{"compound": "NaLiNb2O6 (sodium lithium niobium oxide)", "space_group": "R3", "method": "PBE", "unit-cell volume (hexagonal axes) [Å³]": 370.6, "number of formula units Z": 3, "volume per atom [Å³]": 12.35}